Simulation summary

r2SCAN+rVV10 predicts that Au2 Cd3 (R-3m, No. 166) has a volume of the conventional unit cell (hexagonal axes) of 284.0 Å³ and a number of formula units Z of 3. r2SCAN+U predicts that Sr2MnSi2O7 melilite has a cell volume V (Z = 2) of 342.0 Å³. r2SCAN predicts that Cd2 Ge1 (Fm-3m, No. 225) has a volume of the unit cell of 278.4 Å³, a number of formula units Z of 4 and a volume per atom of 23.20 Å³. PBEsol predicts that Al1 As3 In4 P1 Sb1 (P1, No. 1) has a unit cell volume of 274.6 Å³ and a number of formula units Z of 1. PBEsol gives Sr4B2O6BrCl (P3m1) a unit cell volume of 242.4 Å³, a number of formula units Z of 1 and a volume per atom of 17.31 Å³. OFR2 gives Fe1 Li1 O6 Sn2 (R3, No. 146) (remark: not the ground state) a unit-cell volume (hexagonal axes, 30 atoms) of 334.2 Å³. r2SCAN predicts that fergusonite lutetium orthoniobate has a unit-cell volume (Z = 4) of 285.8 Å³. MACE-MPA-0 (machine-learned potential) predicts that Al1 Cu1 Ga1 O4 (Cm, No. 8) has a unit cell volume (Z = 2) of 148.5 Å³. rVV10 predicts that Heusler Ru2MnGa (Fm-3m) has a unit-cell volume of 218.7 Å³ and a number of atoms in the cell of 16. r2SCAN gives Au1 In1 O2 (P63/mmc, No. 194) a unit cell volume of 118.1 Å³ and a number of atoms in the cell of 8. PET-OMat-S (machine-learned potential) predicts that Ga2 Ir1 Mn1 (P4/mmm, No. 123) has a unit cell volume (Z = 1) of 56.37 Å³. r2SCAN predicts that Co7 Ge8 Ta1 Te8 (P1, No. 1) has a volume of the conventional unit cell (Z = 1) of 445.0 Å³.